Computed values

At the LDA level, Mn5Co [Cmmm] (remark: doubtful) shows a magnetic moment per atom of 0.04 Bohr magnetons per atom.